With DFT (LDA), we obtain for AuGe4 (Ccce) (compare: elements) a volume in the local-density approximation of 18.21 A^3/atom and a LDA formation energy of 0.101 eV per atom.